C$_{3}$Na$_{2}$Sr (#139), face: (0 0 1) by r2SCAN, with faces that a learned potential relaxed and DFT didn't => nanoparticle formation energy ΔE$_{f}$ at a size of 5 nm, using slab models relaxed only with a machine-learned interatomic potential 0.175 eV per atom
La3Mg3HfTaO12 (Ia-3) by r2SCAN, with faces that a learned potential relaxed and DFT didn't => nanoparticle formation energy ΔE$_{f}$ at a size of 5 nm, using slab models relaxed only with a machine-learned interatomic potential -3.296 eV per atom